Compound & Symmetry & System & Functional & Remark & Result & experimental value \\
\hline
LiSrBi & Pnma, no. 62 & - & r2SCAN+rVV10 & - & n-type DOS effective mass 0.72 m₀; conduction band effective density of states Nc at 300 K 1.5e+19 cm⁻³; E_CB2 − E_CB1 0.00 eV; effective hole mass 0.28 m₀; effective hole mass for density of states calculations 0.38 m₀; effective density of states for holes at T = 300 K 5.9e+18 cm⁻³ & - \\
c-trizirconium tetranitride & I-43d, no. 220 & ion: Cu, by: interstitial, directions: 1 & HSE06 (on a learned potential's structures, which DFT didn't relax again where its forces were small, with any size correction from that potential's own relaxations, and in HSE06's lattice) & here with no correction for the supercell's size & HSE06 migration barrier of interstitial Cu along the lowest-energy path 1.65 eV & - \\
YV6S8 & R-3, no. 148 & - & PBEsol & - & crystal density 4.55 g/cm^3; decomposition energy (negative if stable) 116 meV atom⁻¹; density of states at the Fermi level 0.84 per eV per atom & - \\
monoclinic ZrO2 & P21/c & electrons & HSE06 with spin–orbit coupling & - & S (600 K, doping 1e+18 cm⁻³) -693 uV/K; S (600 K, doping 1e+19 cm⁻³) -495 uV/K; S (600 K, doping 1e+20 cm⁻³) -300 uV/K; S (600 K, doping 1e+21 cm⁻³) -126 uV/K & - \\
KNaAs3 & Fmmm, no. 69 & - & r2SCAN+rVV10 & - & ⟨q_Bader⟩(K) 0.78 e; ⟨q_Bader⟩(Na) 0.84 e; ⟨q_Bader⟩(As) -0.54 e & - \\
Ca0.625La0.375VO3 & Pnma, no. 62 & chemically disordered alloy & r2SCAN+U & - & mixing enthalpy ΔH_mix -8.8 meV atom⁻¹; mixing enthalpy interaction parameter -0.188 eV per shared site; net spin magnetic moment per atom 0.00 μ_B/atom; crystal density 5.18 g/cm^3; V/V_Vegard − 1 0.2 % & - \\
Nb2Fe3Ge & R-3m, no. 166 & - & r2SCAN & - & density of states at the Fermi energy 1.02 per eV per atom & - \\
ordered In0.5Ga0.5P & P-4m2, no. 115 & superlattice with 4/4 periodicity & PET-OMAD-S (machine-learned potential) & - & cell volume per atom 23 Å³ per atom & - \\
RbAg3S2 & C2/m, no. 12 & - & r2SCAN & - & optical permittivity ε_opt 6.50; lattice contribution to the permittivity ε_latt 6.63; refraction index 2.55; birefringence Δn 0.396; sub-bandgap reflectance 0.190; electronic polarisability 21.5 Å³ per formula unit & - \\
amorphous HfSiO4 & - & B on Si's site, mean over sites & r2SCAN & the same calculation in HSE06 failed its lab check; a learned potential made the glass & charge-state transition level (−/0) referenced to the VBM 0.59 eV & - \\
YGaI2Cl2 & P-1 & -2% biaxial strain in the (001) plane & DD-r2SCANH & - & calculated energy band gap 3.3 eV & - \\
Ba3Mg2Au4Zn2 & P-3m1, no. 164 & - & r2SCAN & - & total DOS at the Fermi energy calculated with SOC 0.54 per eV per atom & - \\
CsTmS2 & R-3m & Cl on S's site, in the growth that favours it most & r2SCAN+rVV10 with HSE06 band edges & - & defect formation energy ΔHD,q (q = +1, EF = EV) -1.90 eV; defect formation energy ΔHD,q (q = 0, EF = EV) 1.06 eV & - \\
AgCu3Cr8Se16 & R3m, no. 160 & - & r2SCAN & metallic, and in good metals electrons carry most of the heat & B/G 2.95; longitudinal wave velocity 4.43 km/s; shear wave velocity 2.14 km/s; average elastic wave velocity vm 2.41 km/s; Debye characteristic temperature 262 K; κL,min 0.65 W/m·K & - \\
ZnCoSi2O6 & C2/c, no. 15 & - & r2SCAN+U & - & Néel temperature TN 6.8 K; mean-field ordering temperature 12 K; Weiss temperature θW 5.7 K; spin-wave bandwidth 3.5 meV; spin-wave velocity along the fastest direction 0.38 km/s & - \\
Pd2S3 & Pmmn, no. 59 & - & r2SCAN+rVV10 & - & linear pressure coefficient of Eg -67.9 meV/GPa; calculated hydrostatic deformation potential of the gap (dE_g/dlnV) 1.87 eV; calculated dE_g^dir/d ln V 2.71 eV; inverse volume compressibility 27.6 GPa & - \\
AuZn3 & Pmm2, no. 25 & - & PBEsol & - & E_form -0.1 eV atom⁻¹ & AuZn3 (Pm-3n): formation enthalpy -93.8 kJ/mol (298 K) \\
CsPt(SO4)2 & P-1, no. 2 & evaluated at temperature T = 300 K & r2SCAN & - & lattice thermal conductivity along [010] 0.61 W/m·K; lattice thermal conductivity κl in the c direction 0.95 W/m·K & - \\
perovskite-type CeRh3B & - & (111) surface plane, top layer a half-occupied layer of B, then CeRh3 & r2SCAN & - & electron work function 4.1 eV & - \\
Pd3AuSn2Sb6 & R-3 & - & r2SCAN & - & G 19.8 GPa; elastic modulus (E) 55.3 GPa; Poisson's ratio (μ) 0.39; crystal density 8.65 g/cm^3; inverse volume compressibility 87.7 GPa; Ranganathan–Ostoja-Starzewski anisotropy index 0.46 & - \\
LaAlSi & I-4m2, no. 119 & - & r2SCAN & - & cell volume per atom 23 Å³ per atom & - \\
Mo2TcSi & P42/mmc, no. 131 & (221) surface plane & r2SCAN & - & E_surf 2.7 J/m2 & - \\
La13Ga2 & P-1, no. 2 & - & r2SCAN & - & crystal density 6.19 g/cm^3 & - \\
MnTaO4 & P-1 & - & r2SCAN+U & - & distance between the nearest tantalum and oxygen atoms 1.89 angstrom; distance between the nearest manganese and oxygen atoms 1.90 angstrom & - \\
ZrNiGa & P-62m & - & SevenNet-l3i5 (machine-learned potential) & - & E_form -0.7 eV atom⁻¹ & - \\
YScInN3 & Imm2, no. 44 & - & LDA & doubtful: it includes the strain energy of another functional's geometry & E_form -1.4 eV atom⁻¹ & - \\
KBa2AcO4 & P2/m & - & r2SCAN & - & electron effective mass along [010] 0.43 m₀; effective mass of electrons in the [101] direction 0.43 m₀; effective mass of electrons in the [10−1] direction 2.0 m₀ & - \\
Cu2InGaS4 & I-42m & - & r2SCAN & - & maximum longitudinal piezoelectric coefficient e33* 0.22 C/m2; largest longitudinal piezoelectric charge coefficient 2.5 pC/N; largest shear piezoelectric modulus d 5.4 pC/N; absolute hydrostatic piezoelectric constant dh 0.0 pC/N; effective g33 along the optimum direction 26.1 mV m/N; max. thickness-mode k² 0.4 % & - \\
Ti4GaB6 & Cmmm, no. 65 & - & r2SCAN & - & bulk modulus B 218 GPa & - \\
Sc2Ni2Rh4B & I4/mmm, no. 139 & - & r2SCAN & - & cell volume per atom 13 Å³ per atom & - \\
Ca3Rh2As2 & Pbcm & - & r2SCAN & - & ⟨q_Bader⟩(Ca) 1.35 e; ⟨q_Bader⟩(Rh) -0.94 e; ⟨q_Bader⟩(As) -1.10 e & - \\
I-42d MgGeAs2(001) on F-43m InAs(100) & - & - & r2SCAN+rVV10 & - & minimum distance across the interface 2.45 angstrom & - \\